DFT results

rev-vdW-DF2 predicts that PdGeS3 (Pmma, No. 51) has a net spin moment of 0.00 Bohr magnetons per atom.
SevenNet-0 (machine-learned potential) gives MoV3Ta2 (R-3m, No. 166) a lowest optical phonon frequency at Γ (imaginary shown as negative) of 70.83 cm⁻¹.